compound	functional	V/N [Å³/atom]
chalcopyrite MgSnSb<sub>2</sub>	PBEsol	34.3